First-principles data

Formula & Space group & Theory & Remark & Result \\
\hline
In$_{6}$PtRhBa$_{2}$ & Immm, orthorhombic & r2SCAN meta-GGA & - & energy above hull 123 meV/atom; cohesive energy 3.49 eV/atom; states at Fermi level 0.34 per eV per atom; unenhanced Sommerfeld coefficient 8.1 mJ/(mol K²); density 7.42 g/cm³; formation energy with spin-orbit coupling -0.525 eV/atom \\
cubic Laves phase Ir$_{2}$Ho & - & r2SCAN, quasi-harmonic to first order, at constant pressure, with the electrons' part, if any & - & heat capacity at constant pressure at 300 K by r2SCAN 75.3 J/(mol K) \\
Hf2Ti3ZrN6 & P-3m1 & PBEsol+DMFT & doubtful: the k-mesh, or the interpolation on it, may be too coarse & electronic heat capacity coefficient γ 10.46 mJ/(mol K²) \\
Al$_{4}$Y$_{5}$La & P4/mmm, tetragonal & r2SCAN meta-GGA & - & energy above hull 48 meV/atom; cohesive energy 4.24 eV/atom; states at Fermi level 0.52 per eV per atom; unenhanced Sommerfeld coefficient 12.3 mJ/(mol K²); density 4.43 g/cm³ \\
Nb$_{2}$CSe$_{2}$ & R$\bar{3}$m, rhombohedral & r2SCAN+rVV10 & - & energy above hull 12 meV/atom; cohesive energy 6.25 eV/atom; states at Fermi level 0.20 per eV per atom; unenhanced Sommerfeld coefficient 2.40 mJ/(mol K²); density 6.76 g/cm³ \\
NiBr$_{3}$ & R$\bar{3}$, rhombohedral & r2SCAN+U+rVV10 & - & energy above hull 163 meV/atom; states at Fermi level 0.93 per eV per atom; unenhanced Sommerfeld coefficient 8.76 mJ/(mol K²); density 4.90 g/cm³ \\
GaAs2 & Pa-3 & DFT (PBEsol) & - & lowest optical phonon at the zone centre (negative if imaginary) 59.39 cm⁻¹; mean linear thermal expansion coefficient at 300 K 12.20 10⁻⁶/K; mean Grüneisen parameter at 300 K 1.304; heat capacity at constant pressure at 300 K 73.62 J/(mol K); entropy at 298.15 K 115.98 J/(mol K) \\
AgAc$_{4}$O$_{7}$ & C2/m, monoclinic & r2SCAN meta-GGA & - & energy above hull 7 meV/atom; cohesive energy 6.14 eV/atom; states at Fermi level 0.05 per eV per atom; unenhanced Sommerfeld coefficient 1.4 mJ/(mol K²); density 9.01 g/cm³; formation energy with spin-orbit coupling -3.067 eV/atom \\